Calculated properties

| compound | space group | case | theory | directionally averaged tensile surface stress [N/m] |
|---|---|---|---|---|
| Hf2Hg | I4/mmm | (001) surface, ending in half a plane of Hg over Hf | DFT (r2SCAN) | 3.3 |